{"formula": "Pd2Cu", "sg": "#139", "case": "iron on the copper site, site fraction 1/9", "xc": "r2SCAN meta-GGA", "a-axis length [angstrom]": 2.755, "c [angstrom]": 10.95, "average of the 12 shortest interatomic distances from the doping site [angstrom]": 2.659, "relative variation of the volume per atom [%]": 0.305}
{"formula": "Ca2CoZrO6", "sg": "P21/c", "xc": "r2SCAN+U", "largest spin magnetic moment in an atom-centered sphere [μB]": 1.01, "average spin splitting in the highest 1 eV of occupied states [eV]": 0.028, "mean spin splitting ⟨ΔE_s⟩ of the empty bands (lowest 1 eV) [eV]": 0.031, "ΔE (lowest non-altermagnetic order minus lowest altermagnetic order) [meV per magnetic atom]": 0.0}
{"formula": "Ag2HgSnSe2S2", "sg": "#42", "xc": "HSE06 + SOC", "intrinsic carrier concentration n_i at T = 300 K [cm⁻³]": 3.6e+13, "intrinsic carrier concentration n_i at T = 600 K [cm⁻³]": 4.2e+16, "intrinsic carrier concentration n_i at T = 900 K [cm⁻³]": 6.4e+17}
{"formula": "C4H8F4O2Te", "sg": "#15", "xc": "r2SCAN+rVV10", "m_e* [mₑ]": 20.00}
{"formula": "MoNi9Sn2", "sg": "#123", "xc": "r2SCAN meta-GGA", "DOS at E_F [per eV per atom]": 0.79}
{"formula": "Mg2GeSiN4", "sg": "#31", "xc": "r2SCAN meta-GGA", "phonon free energy at 50 K [meV per atom]": 91, "phonon free energy at 100 K [meV per atom]": 90, "phonon free energy at 200 K [meV per atom]": 86, "phonon free energy at 298 K [meV per atom]": 76, "phonon free energy at 600 K [meV per atom]": 15, "phonon free energy at 1000 K [meV per atom]": -118}
{"formula": "tetragonal BiOCl", "sg": "P4/nmm", "case": "O on Cl's site", "xc": "HSE06 hybrid DFT", "remark": "further charges may be stable", "charge-state transition level (2+/3+) referenced to the VBM [eV]": 0.03, "charge-state transition level (2+/3+) under the CBM [eV]": 3.55, "charge-state transition level (+/2+) referenced to the VBM [eV]": 0.50, "charge-state transition level (+/2+) under the CBM [eV]": 3.08, "charge-state transition level (-/+) referenced to the VBM [eV]": 1.11, "charge-state transition level (-/+) under the CBM [eV]": 2.48}
{"formula": "Hf2TaMoSi2(010) slab", "sg": "#26", "case": "16.5-Å-thick slab", "xc": "vdW-DF-cx", "remark": "doubtful: it includes the strain energy of another functional's geometry", "surface energy [J/m²]": 3.00}
{"formula": "C16H12FNO2S", "sg": "#2", "xc": "r2SCAN+rVV10", "occupation n_2p per N atom": 3.5, "normalized first moment of the occupied N 2p projected density of states about the VBM [eV]": -3.42, "occupation n_3p per S atom": 1.4, "normalized first moment of the occupied S 3p projected density of states about the VBM [eV]": -7.93, "occupation n_2p per F atom": 5.2, "normalized first moment of the occupied F 2p projected density of states about the VBM [eV]": -6.70}
{"formula": "Ga substituting for Al or In at the In0.5Al0.5As/InP(001) interface", "case": "2D concentration of 1.43×10¹⁴ atoms per cm²", "xc": "r2SCAN meta-GGA", "site energy when replacing indium in the interior of InP, with the main interface site taken as zero [eV]": 0.03, "relative energy ΔE (substituting for In in InP atomic layer 7, main interface site = 0) [eV]": 0.02, "site energy for In-site substitution in the third atomic plane of InP (referenced to the main interfacial site) [eV]": 0.00, "relative energy when substituting for In in the first InP atomic layer (main interface site = 0) [eV]": 0.01, "substitutional impurity energy on the aluminum site in the second atomic plane of In0.5Al0.5As, referenced to the principal interface site [eV]": 0.07, "site energy when replacing aluminum in the interior of In0.5Al0.5As, with the main interface site taken as zero [eV]": 0.07}
{"formula": "Ti2CS", "sg": "P63/mmc", "case": "(10-11) surface, ending in S over Ti and C", "xc": "r2SCAN meta-GGA", "WF [eV]": 4.15}
{"formula": "Hf on top of amorphous HfO2", "xc": "r2SCAN meta-GGA", "remark": "a learned potential made the glass; this method failed a lab check: effective work function on HfO₂", "effective work function [eV]": 3.45}
{"formula": "CdSnAsP", "sg": "#24", "xc": "r2SCAN + SOC", "remark": "The undoped crystal's own electrons and holes change the coefficient by 10 μV/K or more up to 10¹⁸ per cm³ at 600 K and up to 10¹⁹ at 900 K, and the second set's often at heavier doping and lower temperature too. Those values, of which some even have their sign reversed, hang on the gap, and on giving electrons and holes the same relaxation time. r2SCAN usually makes a gap too narrow. HSE06 gives these bands a gap of 0.75 eV", "a-axis electrical conductivity per relaxation time σ/τ of the undoped material at 300 K [×10¹⁸ per Ω m s]": 0.00052, "a-axis electrical conductivity per relaxation time σ/τ of the undoped material at 600 K [×10¹⁸ per Ω m s]": 0.067, "a-axis electrical conductivity per relaxation time σ/τ of the undoped material at 900 K [×10¹⁸ per Ω m s]": 0.42, "intrinsic electrical conductivity in the b direction divided by the relaxation time at 300 K [×10¹⁸ per Ω m s]": 0.00046, "intrinsic electrical conductivity in the b direction divided by the relaxation time at 600 K [×10¹⁸ per Ω m s]": 0.061, "intrinsic electrical conductivity in the b direction divided by the relaxation time at 900 K [×10¹⁸ per Ω m s]": 0.38}
{"formula": "Ge3Si2", "sg": "#166", "lab value": "Si0.4Ge0.6 (alloy, amorphous): optical gap = 1.41 eV (film, hydrogenated alloy)", "xc": "r2SCAN meta-GGA", "calculated band gap [eV]": 0.58}
{"formula": "TiVO4", "sg": "#5", "xc": "r2SCAN+U", "N_V (300 K) [cm⁻³]": 4.3e+19, "VB1–VB2 splitting in the spin channel of the VBM [eV]": 0.02, "absolute energy difference between the majority- and minority-spin VBMs [eV]": 1.56}
{"formula": "Cs2Pt3NpS6", "sg": "#69", "xc": "r2SCAN+rVV10", "E above hull [meV per atom]": 0.0, "energy of cohesion [eV per atom]": 4.78, "density ρ [g/cm^3]": 6.87, "formation enthalpy with spin-orbit coupling [eV per atom]": -1.158}
{"formula": "Fm-3m MgO(100) on P42/mnm SnO2(110)", "xc": "r2SCAN+rVV10 with HSE06 band edges", "VBO (film relative to the substrate) [eV]": 0.92, "CBO (film relative to the substrate) [eV]": 4.76}
{"formula": "SrCaNF", "sg": "R3m", "xc": "r2SCAN meta-GGA", "shear modulus of elasticity [GPa]": 22.0, "elastic modulus [GPa]": 59.1, "Poisson's ratio σ": 0.34, "density ρ [g/cm^3]": 3.90, "bulk modulus [GPa]": 62.7, "elastic anisotropy index Aᵁ": 9.5}
{"formula": "Cr2Au5Si", "sg": "Pbam", "xc": "DFT (PBEsol)", "remark": "not the ground state", "volume [Å³/atom]": 16.0}
{"formula": "Nb2RuPtSn2", "sg": "#122", "case": "300 K", "xc": "r2SCAN meta-GGA", "wavenumber below which modes carry 50% of the heat in a polycrystal with 100 nm grains [cm^-1]": 71, "wavenumber below which modes carry 90% of the heat in a polycrystal with 100 nm grains [cm^-1]": 175}
{"formula": "nitratine (NaNO3)", "sg": "R-3c", "xc": "r2SCAN meta-GGA", "rms displacement of Na along c at 298 K [angstrom]": 0.145, "rms thermal displacement of Na atoms normal to the c axis at 298 K [angstrom]": 0.135, "rms displacement of N along c at 298 K [angstrom]": 0.135, "rms thermal displacement of N atoms normal to the c axis at 298 K [angstrom]": 0.125, "rms displacement of O along c at 298 K [angstrom]": 0.182, "rms thermal displacement of O atoms normal to the c axis at 298 K [angstrom]": 0.150}
{"formula": "Y2Ru3Si", "sg": "#166", "case": "99Ru Mössbauer parameters", "xc": "r2SCAN meta-GGA", "Ru isomer shift relative to Ru metal [mm/s]": -0.09, "signed quadrupole coupling constant (QCC) of Ru [mm/s]": -0.70, "electric field gradient V_zz at Ru [×10²¹ V/m²]": -9.00, "Ru quadrupolar asymmetry parameter η_Q": 0.77}
{"formula": "Ca3Ni2", "sg": "#148", "xc": "r2SCAN meta-GGA", "closest Ni–Ni contact distance [angstrom]": 2.33, "Ca–Ni nearest-neighbor distance [angstrom]": 2.84}
{"formula": "Sc3C2", "sg": "#166", "case": "P = 5 GPa", "xc": "r2SCAN meta-GGA", "volume [Å³/atom]": 15.9}